First-principles data

DFT-r2SCAN run on V₄ZnC₃ [P6₃/mmc] finished: plasma energy = 1.78 eV, rms electron group velocity at EF = 1.86 ×10⁵ m/s, ρ0 × λ = 31.5 ×10⁻¹⁶ Ω m², smallest intraband plasma frequency = 1.23 eV, maximum plasma frequency = 2.01 eV, ρλ product along the best axis = 25.2 ×10⁻¹⁶ Ω m²